## AsIrSn (F4̄3m, cubic)
r2SCAN results
unit cell volume: 237.7 Å³
number of atoms in the cell: 12

## Ag₂AsCl₆Tl (R3, rhombohedral)
r²SCAN+rVV10 results
unit cell volume (hexagonal axes): 774.6 Å³
number of atoms in the cell: 30
volume per atom: 25.82 Å³

## Ag₂TiV₃Zr₆ (I4mm, tetragonal)
PBEsol results
remark: doubtful
unit cell volume: 446.3 Å³
number of atoms in the cell: 24

## CdGa₄Sb₄Te (Imm2, orthorhombic)
r²SCAN+rVV10 results
unit cell volume (20 atoms): 591.6 Å³
volume per atom: 29.58 Å³

## Ga₂MgO₆Si (I4/m, tetragonal)
MS-PBEl results
unit cell volume (20 atoms): 196.2 Å³
volume per atom: 9.808 Å³

## AuIr₅ (P4/mmm, tetragonal)
LDA results
unit cell volume (6 atoms): 85.69 Å³

## Hg₂Pb₂SSe₃ (R3m, rhombohedral)
r²SCAN+rVV10 results
unit cell volume (hexagonal axes): 772.6 Å³
number of formula units Z: 3
volume per atom: 32.19 Å³

## CoGaRhTa (F4̄3m, cubic)
r2SCAN results
unit cell volume (16 atoms): 225.8 Å³

## C40 niobium disilicide
vdW-DF2 results
unit cell volume: 141.1 Å³
number of atoms in the cell: 9
volume per atom: 15.68 Å³

## Sn3ZnO4 (Cmmm)
MACE-MPA-0 (machine-learned potential) results
unit cell volume (16 atoms): 240.8 Å³
volume per atom: 15.05 Å³

## Mo₅Ta₄ (P3̄m1, trigonal)
r2SCAN results
unit cell volume: 148.7 Å³
number of atoms in the cell: 9
volume per atom: 16.53 Å³

## Mn2Pt5Zn (P4/mmm)
r2SCAN results
unit cell volume (8 atoms): 118.0 Å³
volume per atom: 14.75 Å³

## Li4(N3)Cl3 (C2/m)
r2SCAN results
unit cell volume: 292.6 Å³
number of atoms in the cell: 20

## CdNi₄Tm (F4̄3m, cubic)
r2SCAN results
unit cell volume (24 atoms): 330.5 Å³

## As5AlN3P3 (P3m1)
PBEsol results
unit cell volume (12 atoms): 228.7 Å³

## Cs2KNiF6 (Fm-3m)
PET-OMat-S (machine-learned potential) results
unit cell volume (40 atoms): 759.0 Å³